Co1 Nb1 P1 (Pnma, orthorhombic) | r²SCAN + spin-orbit coupling | magnetocrystalline anisotropy energy per unit volume: 0.50 MJ/m³ | E_MAE: 0.12 meV per magnetic atom | μ₀H_K: 5.3 T | magnetic hardness parameter κ: 3.36 | upper bound on (BH)_max: 11 kJ/m³ | net spin magnetization: 0.24 T
Hf3 Mn2 Zn1 (P4/mmm, tetragonal) | r²SCAN + spin-orbit coupling | magnetocrystalline anisotropy energy per unit volume: -9.27 MJ/m³ | E_MAE: -3.1 meV per magnetic atom | net spin magnetization: 0.40 T
Mn2Rh3Si (Cmmm) | r²SCAN + spin-orbit coupling | magnetocrystalline anisotropy energy per unit volume: 0.25 MJ/m³ | magnetic hardness parameter κ: 0.42 | upper bound on (BH)_max: 329 kJ/m³ | net spin magnetization: 1.34 T
Fe1 Ga1 Mn2 O6 (P1, triclinic) | r²SCAN + spin-orbit coupling | magnetocrystalline anisotropy energy per unit volume: 1.05 MJ/m³ | E_MAE: 0.22 meV per magnetic atom | μ₀H_K: 7.6 T | magnetic hardness parameter κ: 3.33 | upper bound on (BH)_max: 24 kJ/m³ | net spin magnetization: 0.34 T
Cr1 Se1 Te1 (C2/m, monoclinic) | r²SCAN + spin-orbit coupling | magnetocrystalline anisotropy energy per unit volume: 1.56 MJ/m³ | E_MAE: 0.70 meV per magnetic atom | μ₀H_K: 9.6 T | magnetic hardness parameter κ: 3.44 | upper bound on (BH)_max: 33 kJ/m³ | net spin magnetization: 0.41 T
Al2 Cu1 Fe1 (P4/mmm, tetragonal) | r²SCAN + spin-orbit coupling | magnetocrystalline anisotropy energy per unit volume: -0.44 MJ/m³ | E_MAE: -0.14 meV per magnetic atom
Mn1 Mo1 S4 (Cmm2, orthorhombic) | r²SCAN + spin-orbit coupling | magnetocrystalline anisotropy energy per unit volume: 0.040 MJ/m³ | E_MAE: 0.013 meV per magnetic atom
Co3 Fe2 Mn1 (P4/mmm, tetragonal) | r²SCAN + spin-orbit coupling | magnetocrystalline anisotropy energy per unit volume: -0.055 MJ/m³ | E_MAE: -0.0039 meV per magnetic atom | net spin magnetization: 2.36 T